formula  symmetry  functional  computed DD-RSH-CAM E_g(min. direct) − E_g(fundamental) [eV]
Sr4SnTe5  Imm2  DD-RSH-CAM with spin-orbit coupling  0.00
Li2MgH4  Imma, orthorhombic  DD-RSH-CAM  0.45
double perovskite Cs2NaBiCl6  -  DD-RSH-CAM with spin-orbit coupling  0.34
SrSiP2  I-42d  DD-RSH-CAM with spin-orbit coupling  0.00